Computed values

HgSO4 in #31 by r2SCAN+rVV10 → unit cell volume 150.7 Å³, number of formula units Z 2
Tl2HgSnTe4 in #121 by r2SCAN meta-GGA → cell volume V (Z = 2) 542.7 Å³
WNbS2Te2 in #156 by rVV10 → volume of the unit cell (6 atoms) 139.7 Å³, volume per atom 23.28 Å³
Ta3Nb3P2N4 in #1 by DFT (PBEsol) → volume of the conventional unit cell (12 atoms) 148.8 Å³, volume per atom 12.40 Å³
PdNi4 in C2/m by PET-OMat-S (machine-learned potential) → volume of the conventional unit cell (Z = 2) 117.7 Å³
Se in #51 by DFT (PBEsol) → cell volume V (4 atoms) 87.31 Å³
Na2MnO3 in #12 by DFT-LDA (remark: not the ground state) → volume of the unit cell 236.8 Å³, number of atoms in the cell 24
La2Mn3CuGe4 in #115 by r2SCAN meta-GGA → cell volume V 193.5 Å³, number of atoms in the cell 10
CaB2C2 in #140 by r2SCAN+rVV10 → unit cell volume 209.4 Å³, number of formula units Z 4
Mn2GaO6 in #62 by r2SCAN meta-GGA → unit cell volume 365.0 Å³, number of atoms in the cell 36
AgIr7 in #123 by GFN1-xTB (tight binding) → cell volume 124.6 Å³, number of atoms in the cell 8
KPN2 in #227 by PET-MAD-S 1.6 (machine-learned potential) → cell volume 407.8 Å³, number of atoms in the cell 32